DFT-PBEsol run on Ca2FeWO6 in Fm-3m, cubic finished: unit-cell volume (Z = 4) = 472.2 Å³, volume per atom = 11.80 Å³
DFT-PBEsol run on K3Te7 in Cmmm, orthorhombic finished: unit-cell volume = 766.6 Å³, number of atoms in the cell = 20, volume per atom = 38.33 Å³
r2SCAN0 run on Re2P in Pnma, orthorhombic finished: unit-cell volume = 160.0 Å³, number of formula units Z = 4, volume per atom = 13.33 Å³
PET-OMat-S (machine-learned potential) run on HfZrPt12Ag2 in I4/mmm, tetragonal finished: unit-cell volume = 519.1 Å³, number of atoms in the cell = 32
DFT-r2SCAN run on Lu2Sc2InGa2N7 in Imm2 finished: unit-cell volume = 325.5 Å³, number of atoms in the cell = 28
DFT-r2SCAN run on Na2In2GeS6 in Cc, monoclinic finished: unit-cell volume = 1133 Å³, number of atoms in the cell = 44
DFT (LDA) run on Li3PS2Se2 in Fmm2, orthorhombic (remark: doubtful: it relaxed to a cell whose proportions differ from the given one's by over 8%) finished: unit-cell volume = 572.9 Å³, number of atoms in the cell = 32
DFT-PBEsol run on full-Heusler TaFe2Al in Fm-3m, cubic finished: unit-cell volume (Z = 4) = 199.5 Å³
DFT-r2SCAN run on SrCa3V2O8 in Amm2, orthorhombic finished: unit-cell volume = 342.3 Å³, number of atoms in the cell = 28
PBE+U run on Li4EuLu3Sn4 in P63mc, hexagonal finished: unit-cell volume = 559.2 Å³, number of atoms in the cell = 24
DFT-r2SCAN run on Cu4Si in I4/m, tetragonal finished: unit-cell volume = 115.6 Å³, number of atoms in the cell = 10, volume per atom = 11.56 Å³
DFT-r2SCAN run on cubic perovskite cesium cadmium tribromide in Pm-3m, cubic finished: unit-cell volume (5 atoms) = 170.9 Å³
DFT-PBEsol run on TaMoN2 in P-3m1, trigonal finished: unit-cell volume (4 atoms) = 40.78 Å³
DFT-HSE06 run on lutetium orthotantalate in P21212, orthorhombic finished: unit-cell volume (12 atoms) = 150.7 Å³
PET-OMAD-S (machine-learned potential) run on CuAg2C3N3S3 in Cm, monoclinic finished: unit-cell volume = 474.2 Å³, number of atoms in the cell = 24, volume per atom = 19.76 Å³
PET-OMat-S (machine-learned potential) run on BaIrSiO6 in P312, trigonal finished: unit-cell volume (9 atoms) = 129.3 Å³, volume per atom = 14.37 Å³
DFT-HSE06 run on Na4Sr2SiAs4 in Cmc21, orthorhombic finished: unit-cell volume (44 atoms) = 1178 Å³
DFT-PBEsol run on Y2Pt3Si in R-3m, rhombohedral finished: unit-cell volume (hexagonal axes, 18 atoms) = 317.3 Å³, volume per atom = 17.63 Å³
DFT-PBEsol run on OsNi2Si in Fm-3m, cubic finished: unit-cell volume (Z = 4) = 187.1 Å³
DFT-r2SCAN run on BaPd3Sb4 in Cmcm finished: unit-cell volume = 832.3 Å³, number of atoms in the cell = 32
WC run on Ta2InC in P63/mmc, hexagonal finished: unit-cell volume (8 atoms) = 123.3 Å³
DFT-r2SCAN run on CoRh4Pt in P4/mmm, tetragonal finished: unit-cell volume = 81.84 Å³, number of formula units Z = 1
DFT (LDA) run on elemental selenium in Cmme, orthorhombic finished: unit-cell volume (8 atoms) = 212.2 Å³
DFT-PBEsol run on ScGaAl2N4 in P4mm finished: unit-cell volume = 76.09 Å³, number of formula units Z = 1